Simulation summary

| Compound | Space group | System | Theory | Remark | Result |
|---|---|---|---|---|---|
| Y2Ti2O7(110) (Fd-3m)/Y3TaO7(100) (C2221) interface | - | - | r²SCAN+rVV10 | - | W_sep 2.76 J m⁻²; minimum distance across the interface d_min 1.84 angstrom; interfacial dipole shift 0.492 eV |
| C16H12BrNO3 | P-1, No. 2 | - | r²SCAN+rVV10 | - | energy above the convex hull 248 meV per atom; cohesion energy 5.21 eV/atom; ρ 1.74 g cm⁻³ |
| LiTl2Np3O12 | R-3m | - | r2SCAN | - | energy above the convex hull 87 meV per atom; cohesion energy 5.26 eV/atom; ρ 7.19 g cm⁻³; formation energy with SOC -2.348 eV/atom |
| film of TiAl on Si(111) | - | - | r2SCAN | - | interface energy 0.32 J m⁻² |
| Hf3Ni12Sn | P4/mmm | - | r2SCAN | - | DOS at E_F with SOC 0.10 per eV per atom |
| RhAs2 | P21/c, No. 14 | - | r²SCAN+SOC | The undoped crystal's own electrons and holes change the coefficient by 10 μV/K or more up to 10¹⁹ per cm³ at 600 K and up to 10²⁰ at 900 K, and the second set's often at heavier doping and lower temperature too. Those values hang on the gap, and on giving electrons and holes the same relaxation time. r2SCAN usually makes a gap too narrow. HSE06 gives these bands a gap of 0.68 eV | intrinsic thermopower along the third most conductive direction at 300 K -82 μV K⁻¹; intrinsic thermopower along the third most conductive direction at 600 K -45 μV K⁻¹; intrinsic thermopower along the third most conductive direction at 900 K 43 μV K⁻¹ |
| In4P6N12S | Cm | - | r²SCAN+SOC | The undoped crystal's own electrons and holes change the coefficient by 10 μV/K or more up to 10¹⁹ per cm³ at 900 K, and the second set's often at heavier doping and lower temperature too. Those values hang on the gap, and on giving electrons and holes the same relaxation time. r2SCAN usually makes a gap too narrow. HSE06 gives these bands a gap of 1.52 eV | n_i(600 K) 1.9e+16 per cm³; n_i(900 K) 1e+18 per cm³ |
| Ag3Cu7 | Pmmm | (110) surface, 6.1 Å film | r2SCAN | doubtful: the cells may differ in a second way, such as a distortion that only some of them made, so their differences needn't come from the stated change | surface energy σ 1.4 J m⁻² |
| Zn5HgSe6 | P3m1, No. 156 | - | TASK | - | average electron effective mass 0.16 mₑ |
| CaSr2O3 | P-3m1, No. 164 | - | PBEsol | - | Debye temperature from elastic wave velocities 489.2 K |
| Cs2CaH4 | I4/mmm | - | WC | - | E_f -0.5 eV/atom |
| ordered BeSe0.75S0.25 | I-42m, No. 121 | As substitutional on Se | the study of a defect (r²SCAN, along one configuration coordinate) | - | HR factor of the defect 7.4; room-temperature linewidth of the acceptor emission band 0.43 eV |